First-principles data

Task: estimate the GGA-PBEsol result for CaIr2In2 (P2_1/m).
Answer: density of states N(E) averaged over approximately E_F ± 0.2 eV 0.475 states/eV per atom and energy difference ΔE with respect to the Fmmm phase 44.89 meV per atom

Task: estimate the r²SCAN result for Au2TaSbO6(1 1 0) surface (C2/m).
Answer: surface ionisation energy 5.7 eV

Task: estimate the r²SCAN result for Ca2Al3Ge (R-3m).
Answer: perceptual lightness L* 81, a* value 1, CIE 1976 b* coordinate 4 and C* (CIELAB color) 4

Task: estimate the r²SCAN result for NbMo2Si6 (C222) (+2% biaxial strain in the (001) plane).
Answer: atomic volume 14 Å3/atom